Simulation summary

r²SCAN gives Co4SiP3 (Pm) (remark: the magnetic order is undecided) a magnetic moment of 0.37 μB per formula unit.
revTPSS gives pyrochlore KOs₂O₆ a magnetic moment of 0.00 μB per formula unit.
r2SCAN+rVV10 gives HoAgSb₂ (P4/nmm) (remark: 4f moments left out) a magnetic moment of 0.00 μB per formula unit.
BEEF-vdW predicts that Mn₂Au₃Cu (P4/mmm) has a magnetic moment of 0.00 μB per formula unit.
r2SCAN+rVV10 predicts that PtCoNi₁₄ (Amm2) has a magnetic moment of 12.91 μB per formula unit.
r²SCAN predicts that Ca4PtO6 (R-3c) has a magnetic moment of 0.00 μB per formula unit.
r2SCAN+rVV10 predicts that wurtz-stannite Ag₂CdSiS₄ has a magnetic moment of 0.00 μB per formula unit.
vdW-DF predicts that Sr₃MnN₃ (P6₃/m) (remark: another spin order may be lower) has a magnetic moment of 1.15 μB per formula unit.
r²SCAN predicts that LaCo₂AsN (Cmcm) has a magnetic moment of 0.00 μB per formula unit.
PBEsol predicts that In₈GeO₈ (Fm3̄m) has a magnetic moment of 0.00 μB per formula unit.
r2SCAN+rVV10 gives Sc₃ZrO (P4/mmm) a magnetic moment of 0.00 μB per formula unit.
PBE+D3(BJ) predicts that FeTaS₄ (P6̄m2) (remark: another spin order may be lower) has a magnetic moment of 1.44 μB per formula unit.
r²SCAN gives CoThN (Cmcm) (remark: the magnetic order is undecided) a magnetic moment of 1.46 μB per formula unit.
r²SCAN predicts that MgZr₂N₃ (Immm) has a magnetic moment of 0.00 μB per formula unit.
PW91 predicts that Ba2MnMoO6 (Fm-3m) (remark: other calculations of this phase find no net moment) has a magnetic moment of 3.5 μB per formula unit.
r²SCAN predicts that CsPaO3 (Pm-3m) has a magnetic moment of 0.00 μB per formula unit.